First-principles data

Within r2SCAN, NaY3Sc4Si3Te [P4/nmm] is found to have a density ρ of 3.98 g cm⁻³, an energy relative to competing phases of 52 meV per atom, an atomisation energy per atom of 4.59 eV atom⁻¹ and a DOS at the Fermi level of 0.49 per eV per atom.
Within r²SCAN+rVV10, amorphous 67.5HfO2·32.5La2O3 (remark: a learned potential made the glass) is found to have a density ρ of 7.75 g cm⁻³.
CsTa3Si6N12 [P-62m] was studied in r2SCAN, where its density ρ equals 5.84 g cm⁻³, its energy relative to competing phases equals 45 meV per atom, its atomisation energy per atom equals 6.22 eV atom⁻¹ and its DOS at the Fermi level equals 0.17 per eV per atom.
Within r²SCAN+U, FeSn2SbO8 [Immm] is found to have a density ρ of 6.48 g cm⁻³ and an energy relative to competing phases of 9 meV per atom.
Within r2SCAN, NaTi2W2N5 [R-3m] is found to have a density ρ of 9.13 g cm⁻³, an atomisation energy per atom of 6.17 eV atom⁻¹ and a DOS at the Fermi level of 0.21 per eV per atom.
Within r2SCAN, LaRhCuSn2 [P4/nmm] is found to have a density ρ of 8.26 g cm⁻³.
Within r2SCAN, Nb4Al2C [Fd-3m] is found to have a density ρ of 6.76 g cm⁻³, an energy relative to competing phases of 67 meV per atom, an atomisation energy per atom of 6.22 eV atom⁻¹ and a DOS at the Fermi level of 0.29 per eV per atom.
Within PBEsol, Zn2AlBiO6 [R3] is found to have a density ρ of 7.153 g cm⁻³, a mean nearest-neighbour (NN) spacing of 1.958 angstrom, an a-axis length of 5.202 angstrom, a cell parameter along the c axis of 13.75 angstrom and a ⟨d⟩ from the Zn site to its 6 NNs of 2.146 angstrom.
Within r2SCAN, ordered Na0.5Li0.5VO3 [C2/c] is found to have a density ρ of 2.84 g cm⁻³, an energy relative to competing phases of -6 meV per atom and an atomisation energy per atom of 5.43 eV atom⁻¹.
Within r2SCAN, Sc3Fe4Ge4 [Immm] is found to have a density ρ of 6.16 g cm⁻³, an energy relative to competing phases of 27 meV per atom, an atomisation energy per atom of 4.70 eV atom⁻¹ and a DOS at the Fermi level of 0.67 per eV per atom.
Within r²SCAN+rVV10, Ca8P5 [Amm2] is found to have a density ρ of 2.40 g cm⁻³.
Within r²SCAN+rVV10, ordered Cs2Mg1.5Hg1.5Te4 [C2] is found to have a density ρ of 5.46 g cm⁻³ and an atomisation energy per atom of 2.64 eV atom⁻¹.
Sr2CuGa3 [Fmmm] was studied in r2SCAN, where its density ρ equals 5.02 g cm⁻³, its energy relative to competing phases equals 48 meV per atom, its atomisation energy per atom equals 3.10 eV atom⁻¹ and its DOS at the Fermi level equals 0.40 per eV per atom.
Within r2SCAN, TaMoO [P21/c] is found to have a density ρ of 11.28 g cm⁻³, an energy relative to competing phases of 121 meV per atom, an atomisation energy per atom of 6.90 eV atom⁻¹ and a DOS at the Fermi level of 0.37 per eV per atom.
Within r2SCAN, La2LuYTi4O10S4 [Amm2] is found to have a density ρ of 5.00 g cm⁻³, an energy relative to competing phases of 17 meV per atom and an atomisation energy per atom of 6.59 eV atom⁻¹.
Within r2SCAN, Cu3PSe4 [P-43m] (-1% biaxial strain in the (001) plane) is found to have a density ρ of 5.481 g cm⁻³, a mean nearest-neighbour (NN) spacing of 2.342 angstrom, a smallest first-neighbour distance of copper of 2.376 angstrom, a longest Cu bond length in the first coordination shell of 2.383 angstrom and a strain perpendicular to the (001) plane of 1.294 %.
NiGe [P63/mmc] was studied in r2SCAN, where its density ρ equals 7.930 g cm⁻³, its mean nearest-neighbour (NN) spacing equals 2.414 angstrom, its a-axis length equals 3.609 angstrom, its cell parameter along the c axis equals 4.875 angstrom and its shortest interatomic distance involving Ni equals 2.414 angstrom.
Li2HgBi [F-43m] was studied in r²SCAN+rVV10, where its density ρ equals 7.83 g cm⁻³, its energy relative to competing phases equals 185 meV per atom, its atomisation energy per atom equals 1.87 eV atom⁻¹ and its DOS at the Fermi level equals 0.65 per eV per atom.
amorphous Si0.72Al0.22Ca0.06O0.407N0.949 was studied in r²SCAN+rVV10 (remark: a learned potential made the glass), where its density ρ equals 2.919 g cm⁻³, its Young's modulus E equals 184.308 GPa, its average cation coordination number equals 4.202, its average bond length equals 1.824 angstrom and its per-atom formation energy equals -1.685 eV atom⁻¹.
Y2Rh2Sn [C2/c] was studied in r2SCAN, where its density ρ equals 7.82 g cm⁻³, its energy relative to competing phases equals 12 meV per atom, its atomisation energy per atom equals 5.37 eV atom⁻¹ and its DOS at the Fermi level equals 0.71 per eV per atom.
Within r²SCAN+D3(BJ), IrS2 [R-3m] is found to have a density ρ of 7.630 g cm⁻³, a mean nearest-neighbour (NN) spacing of 2.365 angstrom, an a-axis length of 3.500 angstrom, a cell parameter along the c axis of 15.78 angstrom and a ⟨d⟩ from the S site to its 3 NNs of 2.365 angstrom. In experiments on IrS2 (Pnma), the density is 8.43 g/cm³ (298 K).
Within r2SCAN, Tm3Pt [Pnma] is found to have a density ρ of 11.2 g cm⁻³.
CaAs2O6 [P-31m] was studied in r2SCAN, where its density ρ equals 4.59 g cm⁻³, its energy relative to competing phases equals -73 meV per atom and its atomisation energy per atom equals 4.70 eV atom⁻¹.
amorphous Ge26As19Sb14Se41 was studied in r²SCAN+rVV10 (remark: a learned potential made the glass), where its density ρ equals 4.878 g cm⁻³, its Young's modulus E equals 26.732 GPa, its average coordination number equals 2.890, its average bond length equals 2.504 angstrom and its per-atom formation energy equals -0.078 eV atom⁻¹.
Within r²SCAN+rVV10, Ca8CoBi3N3 [P4/mmm] is found to have a density ρ of 5.26 g cm⁻³, an energy relative to competing phases of 31 meV per atom, an atomisation energy per atom of 4.07 eV atom⁻¹ and a DOS at the Fermi level of 0.09 per eV per atom.
Within r²SCAN+rVV10, Na2UPuSe4 [P2/m] is found to have a density ρ of 6.63 g cm⁻³.
Within r2SCAN, CrAgAl2 [Fm-3m] is found to have a density ρ of 5.68 g cm⁻³, an energy relative to competing phases of 158 meV per atom, an atomisation energy per atom of 3.39 eV atom⁻¹ and a DOS at the Fermi level of 0.37 per eV per atom.
Ca7CuMg16F48 [C2/m] was studied in r²SCAN0, where its density ρ equals 3.00 g cm⁻³ and its energy relative to competing phases equals 49 meV per atom.
Within r2SCAN, Hf2NbC2 [C2/c] is found to have a density ρ of 10.94 g cm⁻³, an energy relative to competing phases of 79 meV per atom, an atomisation energy per atom of 7.68 eV atom⁻¹ and a DOS at the Fermi level of 0.36 per eV per atom.
Within r2SCAN, RbAgF3 [I4/mcm] is found to have a density ρ of 5.03 g cm⁻³.
Within r2SCAN, PtB [R-3m] is found to have a density ρ of 14.69 g cm⁻³, an energy relative to competing phases of 13 meV per atom, an atomisation energy per atom of 6.14 eV atom⁻¹ and a DOS at the Fermi level of 0.19 per eV per atom. As measured, PtB (hexagonal, P63/mmc) has a density of 17.25 g/cm³ (theoretical density from lattice).
Ni2TiO5 [P1] was studied in r²SCAN+U, where its density ρ equals 5.20 g cm⁻³ and its DOS at the Fermi level equals 0.07 per eV per atom.